DFT results

| Formula | Symmetry | Functional | Result |
|---|---|---|---|
| Sm2PdO4 | Cmce | r²SCAN | cell volume V (28 atoms) 390.6 Å³; volume per atom 13.95 Å³ |
| CuSiO$_{3}$·H$_{2}$O dioptase | - | BEEF-vdW | unit cell volume (hexagonal axes, Z = 18) 1506 Å³ |
| Rh$_{4}$Y$_{3}$Ge$_{4}$ | No. 71 | r²SCAN | cell volume 394.7 Å³; number of atoms in the cell 22 |
| PbNbBa$_{2}$O$_{6}$ | No. 123 | MACE-MPA-0 (machine-learned potential) | unit-cell volume 161.8 Å³; number of formula units Z 1; volume per atom 16.18 Å³ |
| Li2AuAs | Fm-3m | PBE+D4 | volume of the conventional unit cell (Z = 4) 233.5 Å³ |
| RuCoNiAl6 | P-3m1 | PET-OMat-S (machine-learned potential) | volume of the conventional unit cell (18 atoms) 283.1 Å³ |
| zinc-blende GaP | F-43m | PET-OMat-S (machine-learned potential) | unit cell volume 166.9 Å³; number of atoms in the cell 8 |
| Lu$_{4}$Sr$_{3}$O$_{9}$ | No. 146 | GGA-PBEsol | volume of the unit cell (hexagonal axes) 724.0 Å³; number of formula units Z 3 |
| SrHfB2O6 | R-3c | r²SCAN | unit cell volume (hexagonal axes) 730.8 Å³; number of atoms in the cell 60 |
| Sr4AgSn8 | Pmm2 | r²SCAN | unit cell volume 408.7 Å³; number of formula units Z 1 |
| LaFePdSb2 | P4/nmm | r²SCAN | volume of the conventional unit cell (10 atoms) 212.0 Å³; volume per atom 21.20 Å³ |
| CsBr$_{2}$F | No. 123 | r2SCAN+rVV10 | volume of the unit cell (4 atoms) 128.5 Å³; volume per atom 32.13 Å³ |
| 1T-PdSe2 | P-3m1 | r²SCAN | unit cell volume (Z = 1) 61.53 Å³ |
| Pd$_{2}$Co$_{3}$La | No. 65 | r²SCAN | unit cell volume 195.7 Å³; number of formula units Z 2 |
| TaLaRa$_{2}$O$_{6}$ | No. 12 | r²SCAN | conventional cell volume (20 atoms) 335.2 Å³; volume per atom 16.76 Å³ |
| BiBaO$_{2}$Cl | No. 63 | HSE06+D3 | conventional cell volume (20 atoms) 418.4 Å³ |
| TaGaO$_{4}$ | No. 12 | GGA-PBEsol | cell volume 301.2 Å³; number of atoms in the cell 24 |
| MgPb$_{5}$Se$_{3}$S$_{3}$ | No. 123 | HSE | unit cell volume (12 atoms) 322.2 Å³ |
| RbCsCl$_{6}$ | No. 10 | r2SCAN+rVV10 | unit-cell volume 234.0 Å³; number of formula units Z 1; volume per atom 29.25 Å³ |
| Mg$_{2}$CdRbCsO$_{4}$ | No. 8 | GGA-PBEsol | cell volume V (18 atoms) 301.0 Å³; volume per atom 16.72 Å³ |
| SiO$_{2}$ | No. 62 | GGA-PBEsol | unit cell volume 101.8 Å³; number of atoms in the cell 12 |
| RbLaO2 | R-3m | AM05 | unit cell volume (hexagonal axes, 12 atoms) 235.5 Å³ |
| Ag$_{3}$Ta$_{5}$ | No. 12 | GGA-PBEsol | cell volume 277.2 Å³; number of formula units Z 2 |
| α-V$_{2}$O$_{5}$ | - | r²SCAN | unit-cell volume (14 atoms) 175.7 Å³ |